Q: What does r2SCAN with HSE06's opening give for a-SiO2/largely crystalline HfO2 with a dipole layer of mixed oxide, 50% Ba plus 50% La (remark: a learned potential made the glass)?
A: The calculated bandgap (slab calculation) is 4.833 eV.